DFT results

| Compound | Symmetry | System | Method | Result |
|---|---|---|---|---|
| Zr2AlB6 | R-3m, #166 | - | BEEF-vdW | heat of formation -0.64 eV atom⁻¹ |
| Nb5Si3 | I4/mcm | (101) surface | r2SCAN | surface energy γ 2.27 J m-2 |